compound; space group; functional; result
Pd9PtIn2; P4/mmm; r²SCAN; resistivity × MFP, worst axis 17.2 ×10⁻¹⁶ Ω m²
Y2Co12P7; P-6; r²SCAN; "resistivity × MFP, worst axis 50.9 ×10⁻¹⁶ Ω m²; transport spin polarization 70 %"
ScNi2Al2; P4/nmm; r²SCAN; resistivity × MFP, worst axis 34.4 ×10⁻¹⁶ Ω m²
Cu2NiGe; I4/mmm; r²SCAN; resistivity × MFP, worst axis 11.5 ×10⁻¹⁶ Ω m²
La4RhPt3; Pmm2; r²SCAN; resistivity × MFP, worst axis 21.9 ×10⁻¹⁶ Ω m²
Y3Ga3Si; Imm2; r²SCAN; "resistivity × MFP, worst axis 30.0 ×10⁻¹⁶ Ω m²; transport spin polarization 32 %"
Sc3ZrSb4; Cmmm; r2SCAN+rVV10; resistivity × MFP, worst axis 24.6 ×10⁻¹⁶ Ω m²
RbYbGaTe3; Cmcm; r2SCAN+rVV10; "resistivity × MFP, worst axis 875 ×10⁻¹⁶ Ω m²; transport spin polarization 26 %"
HoPdGe; Imm2; r²SCAN; resistivity × MFP, worst axis 51.6 ×10⁻¹⁶ Ω m²
Zr4NiPd; Cmmm; r²SCAN; resistivity × MFP, worst axis 13.3 ×10⁻¹⁶ Ω m²